Simulation summary

According to r2SCAN+U, SnFeSr2O6 (P4/mmm) has a net magnetization of 0.37 T and an electron spin polarisation at ε_F of 100 %.
According to r2SCAN with spin–orbit coupling, hole carriers in chalcopyrite AlCuTe2 has a peak relaxation-time-normalized power factor at 600 K with S at least 100 μV K⁻¹ in absolute value of 21 ×10¹⁰ W/(m K² s).
According to r2SCAN, Sr3BO3As (P63/mmc) (T = 300 K) has a median phonon MFP for thermal transport of 22 nm, a median speed of heat-carrying phonons of 2.5 km/s and a τ_median of heat-conducting phonons of 8.9 ps.
According to r2SCAN, CdAgF6 (P-1) has a largest sphere-integrated spin magnetic moment of 0.39 μ_B.